Calculated properties

Sc5Bi3S [P6_3/mcm] | r2SCAN meta-GGA | nearest-neighbour Sc–S distance: 2.63 Å | nearest-neighbour Sc–Bi distance: 3.00 Å